First-principles data

formula, space group, method, total magnetization [μB per formula unit]
BeCaLi2N2, Pnnm, r²SCAN, 0.00
Ru3V, C2/m, r²SCAN, 0.00
ZnTe, F-43m, HSE06+D3, 0.00
InTaSe2, P-6m2, r2SCAN+rVV10, 0.00